Crystal, Symmetry, Theory, Ambipolar carrier mobility [cm²/Vs]
MgTe, F-43m, "PBEsol, with HSE06's band energies", 61
zinc-blende InP, F-43m, "PBEsol, with HSE06's band energies", 420